Calculated properties

Formula  Space group  Theory  Remark  Result
orthorhombic Zr4SiC  Imma, orthorhombic  DFT-PBEsol  -  unit-cell volume (24 atoms) 467.1 Å³; volume per atom 19.46 Å³
rhombohedral ordered SnS0.5Se0.5  R-3m, rhombohedral  DFT-PBEsol  -  unit cell volume (hexagonal axes) 298.4 Å³; number of atoms in the cell 12
monoclinic MnZnP2O7  C2, monoclinic  DFT (r2SCAN)  -  volume of the conventional unit cell 243.2 Å³; number of atoms in the cell 22
orthorhombic AgAlSeS  Pmm2, orthorhombic  r2SCAN+rVV10  -  unit cell volume 90.12 Å³; number of formula units Z 1
orthorhombic Ca2HgO3  Amm2, orthorhombic  DFT (r2SCAN)  -  unit cell volume 548.3 Å³; number of atoms in the cell 36
rhombohedral GaAlSb2  R-3m, rhombohedral  PET-OMAD-S (machine-learned potential)  -  cell volume V (hexagonal axes) 277.9 Å³; number of formula units Z 3
Ca4SiI3Br  P-43m  PET-OMAD-S (machine-learned potential)  -  unit cell volume 354.4 Å³; number of formula units Z 1
HoCu2O4  C2/c  DFT (r2SCAN)  -  unit cell volume 299.6 Å³; number of atoms in the cell 28; volume per atom 10.70 Å³
trigonal CaLaO2  P-3m1, trigonal  DFT (r2SCAN)  -  unit cell volume (Z = 18) 1115 Å³
triclinic EuZr6WO16  P1, triclinic  PBE0  -  conventional cell volume (24 atoms) 287.5 Å³
SrIn2  P63/mmc  DFT (LDA)  -  unit cell volume (Z = 2) 164.8 Å³
cubic ordered Ge0.5Sn2.5N4  F-43m, cubic  DFT-PBEsol  -  volume of the unit cell 709.0 Å³; number of atoms in the cell 56
TlBiTe2  R-3m  DFT-PBEsol  -  unit-cell volume (hexagonal axes) 407.7 Å³; number of formula units Z 3; volume per atom 33.98 Å³
monoclinic WMoSe2Te2  C2/m, monoclinic  SevenNet-l3i5+D3(BJ) (machine-learned potential)  -  cell volume 531.3 Å³; number of formula units Z 4
hexagonal ordered Sn0.5Ge0.5  P63/mmc, hexagonal  DFT-PBEsol  doubtful: it relaxed to a cell whose proportions differ from the given one's by over 8%  conventional cell volume 94.09 Å³; number of atoms in the cell 4
rhombohedral FrKCl2  R-3m, rhombohedral  DFT-PBEsol  -  unit-cell volume (hexagonal axes) 438.7 Å³; number of atoms in the cell 12
monoclinic Cu2ZrTe3  C2/m, monoclinic  r2SCAN+rVV10  -  cell volume 596.2 Å³; number of formula units Z 4
CsCl-type AgLi  -  PET-OMat-S (machine-learned potential)  -  cell volume V 32.20 Å³; number of formula units Z 1
Cu2Sb  P4/nmm  MACE-MPA-0 (machine-learned potential)  -  conventional cell volume (6 atoms) 98.96 Å³
orthorhombic Au2CdSiS4  Pmn21, orthorhombic  PET-OMat-S (machine-learned potential)  -  unit cell volume 390.8 Å³; number of formula units Z 2
Hf3ZrPd2  P4mm  DFT-PBEsol  -  volume of the conventional unit cell 113.8 Å³; number of formula units Z 1
zincblende aluminum phosphide  -  DFT (LDA)  -  cell volume V (Z = 4) 161.2 Å³; volume per atom 20.15 Å³
monoclinic In4GaAlP6  Cm, monoclinic  r2SCAN+D3(BJ)  -  cell volume 564.9 Å³; number of atoms in the cell 24
NiAs-type titanium monosulfide  -  DFT (r2SCAN)  -  conventional cell volume (4 atoms) 59.30 Å³
tetragonal Cs2KRbS2  P-4m2, tetragonal  DFT-PBEsol  -  unit-cell volume 236.9 Å³; number of formula units Z 1
Al4C2SeS  P3m1  hybrid DFT (HSE06)  -  volume of the conventional unit cell 137.6 Å³; number of formula units Z 1
tetragonal TmSc2Bi  P4/mmm, tetragonal  DFT (r2SCAN)  -  volume of the conventional unit cell (4 atoms) 101.1 Å³
tetragonal Nb8Re  I4/mmm, tetragonal  PET-OMat-S (machine-learned potential)  -  unit cell volume (18 atoms) 321.4 Å³
trigonal PaPtP  P3m1, trigonal  DFT (r2SCAN)  -  unit cell volume 57.39 Å³; number of formula units Z 1
ScInY2O6  R3  DFT-PBEsol  -  unit-cell volume (hexagonal axes, Z = 3) 392.8 Å³; volume per atom 13.09 Å³
trigonal Cr6O  P-31m, trigonal  DFT-PBEsol  -  unit cell volume 74.14 Å³; number of formula units Z 1
Pd3PbH  Pm-3m  DFT (r2SCAN)  -  unit cell volume 70.05 Å³; number of formula units Z 1